Simulation summary

We ran r2SCAN with spin–orbit coupling on mobile holes (h⁺) in LaGaOSe2 (space group Pca21) and found that its highest power factor over relaxation time (with a coefficient of at least 100 microvolt per K, 300 K) is 2.8 ×10¹⁰ W/(m K² s) and its highest power factor over relaxation time (with a coefficient of at least 100 microvolt per K, 600 K) is 11 ×10¹⁰ W/(m K² s). We ran DFT (r2SCAN) on CuMnBr4 (space group I-4) and found that its shear modulus is 5 GPa and its Young's modulus is 12 GPa. We ran hybrid DFT (HSE06) on Ge replacing Zr in amorphous ZrO2 (average over sites) (remark: this method failed its lab check; a learned potential made the glass; the carrier often lies away from the defect) and found that its transition level above valence band (+1/0) is 0.91 eV and its transition level below conduction band (+1/0) is 4.30 eV. When C14H18MgO6 (space group P21/c) is calculated with hybrid DFT (HSE06), the calculated least direct gap is 4.32 eV and the calculated band gap with spin-orbit coupling is 4.32 eV. When Cd(H2PO4)2·2H2O (space group P21/c) is calculated with r2SCAN+rVV10, the bulk over shear modulus is 2.23, the longitudinal sound speed is 4.99 km/s, the transverse sound speed is 2.64 km/s, the mean sound speed is 2.95 km/s, the Debye temperature is 416 K and the minimum lattice thermal conductivity is 1.3 W/(m K). We ran hybrid DFT (HSE06) on C10H15CuN3O4 (space group P-1) and found that its calculated band gap is 3.34 eV. When La3Te2S (space group C2/m) is calculated with hybrid DFT (HSE06), the calculated band gap with spin-orbit coupling is 0.00 eV. We ran hybrid DFT (HSE06) on the SrCa3Sn2 (011) surface (space group Pmc21) (SrSn-terminated, with Ca beneath, from the bulk band edges) and found that its surface electron affinity is 2.58 eV. When Rb4Y3UTe8 (space group R-3m) is calculated with r2SCAN+rVV10, the formation energy is -1.55 eV/atom. When Tl2GaCl3 (space group Immm) is calculated with r2SCAN+rVV10, the nearest neighbours (Ga–Cl) is 2.98 Å and the nearest neighbours (Tl–Cl) is 3.14 Å. We ran r2SCAN+rVV10 on Au(001)/ZrO2(210) (polar orthorhombic hafnia type) and found that its spacing is 2.04 Å. We ran DFT (r2SCAN) on Rh4GeSb3 (space group Pm) and found that its elastic constant (C46) is 2.8 GPa. When Mg2Cr3TiS8 (space group R-3m) is calculated with DFT (r2SCAN), the mean on site force constant (Mg) is 112 N/m, the mean on site force constant (Cr) is 180 N/m, the mean on site force constant (Ti) is 147 N/m and the mean on site force constant (S) is 141 N/m. When Fe6Zn2C (space group P4/mmm) is calculated with DFT (r2SCAN), the field gradient Vzz (Zn) is 0.39 ×10²¹ V/m², the field gradient's asymmetry (Zn) is 0.00, the quadrupole coupling size (Zn) is 1.16 MHz, the highest NQR line (Zn) is 0.348 MHz, the field gradient Vzz (C) is 0.09 ×10²¹ V/m² and the field gradient's asymmetry (C) is 0.00. When amorphous C:H (43 at.% H, mass density 1.825 g cm⁻³) is calculated with r2SCAN+rVV10 (remark: a learned potential made the glass; this method failed its lab check; its conductivities tend to be low), the Allen-Feldman thermal conductivity (600 K) is 1.33 W/(m K). When NaBa3TaO6 (space group R-3c) is calculated with DFT (r2SCAN), the hole mass (in the ab plane) is 6.1 m_e and the hole mass (along c) is 3.4 m_e. When Y2RhAu3Al4 (space group P-4m2) is calculated with DFT (r2SCAN), the states at the Fermi level per eV per atom of its element (Y 4d) is 0.84, the states at the Fermi level per eV per atom of its element (Rh 4d) is 1.03, the states at the Fermi level per eV per atom of its element (Au 5d) is 0.14 and the states at the Fermi level per eV per atom of its element (Al 3p) is 0.39. We ran hybrid DFT (HSE06) on Mg4FeO5 (space group P-1) and found that its electronic permittivity is 3.29, its refractive index is 1.81, its birefringence is 0.014, its reflectance below the gap is 0.084 and its electronic polarisability is 9.81 Å³ per formula unit. When a neutral Ge vacancy in chalcopyrite-type ZnGeP2 (under germanium-rich conditions) is calculated with DFT (r2SCAN) (remark: ends as P on Ge's site beside a vacancy of P), the change of net moment is 0.0 μB. We ran DFT (r2SCAN) on Ba4Nb2O9 (space group P-3m1) and found that its energy above hull is 26 meV/atom, its cohesive energy is 6.22 eV/atom and its density is 5.74 g/cm³. When CdTe3 (space group Cc) is calculated with r2SCAN+rVV10, the volume is 32.3 Å³/atom. When Er2SbSe (space group R-3m) is calculated with BEEF-vdW, the calculated band gap is 0.00 eV. When a neutral Ir vacancy in Bi2IrO6 (space group Pc) (under iridium-rich conditions) is calculated with DFT (r2SCAN), the formation energy is 4.78 eV. We ran r2SCAN+rVV10 on KBa2O (space group Cmme) and found that its electrons per atom (filled shells, K 3p) is 6.0, its band centre from the Fermi level (filled shells, K 3p) is -16.05 eV, its electrons per atom (filled shells, Ba 5p) is 5.9, its band centre from the Fermi level (filled shells, Ba 5p) is -14.27 eV, its electrons per atom (filled shells, O 2p) is 5.3 and its band centre from the Fermi level (filled shells, O 2p) is -3.98 eV. When V3Te4 (space group C2/m) is calculated with DFT (r2SCAN), the formation energy is -0.59 eV/atom. When a neutral O interstitial in SrPbTeO6 (space group P312) (calculated in a cell of 27 atoms) is calculated with hybrid DFT (HSE06), the calculated widest gap near the Fermi level is 2.885 eV and the calculated gap between filled and empty levels is 2.885 eV. We ran r2SCAN+U on MnGe2O6 (space group P42/mnm) and found that its calculated least direct gap is 1.51 eV. We ran DFT (r2SCAN) on Ti4BiSb (space group I4mm) and found that its unscreened plasma energy of free electrons is 2.12 eV, its least unscreened plasma energy over polarisations is 1.00 eV, its lowest plasmon is 17.06 eV, its sunlight absorbed by an opaque piece is 48 %, its daylight through a 10 nm film is 33 % and its width of hyperbolic range is 0.00 eV. When BAl3N3P (space group Amm2) is calculated with DFT (r2SCAN), the lowest optical phonon at the zone centre (negative if imaginary) is 198.7 cm⁻¹. When SnTaNbO6 (space group Cm) is calculated with DFT (r2SCAN), the energy above hull is 86 meV/atom, the cohesive energy is 6.43 eV/atom, the density is 6.06 g/cm³ and the formation energy with spin-orbit coupling is -2.574 eV/atom. We ran BEEF-vdW on the SrIn8 (100) surface (space group I4/mmm) (film 9.8 angstroms in thickness) (remark: doubtful: the cells may differ in a second way, such as a distortion that only some of them made, so their differences needn't come from the stated change) and found that its work function is 4.00 eV. When Ba3SrFe2O9 (space group P-3m1) is calculated with r2SCAN+U shifted to the HSE06 gap, the refractive index at 589 nm (across c) is 4.24 and the refractive index at 589 nm (along c) is 4.27.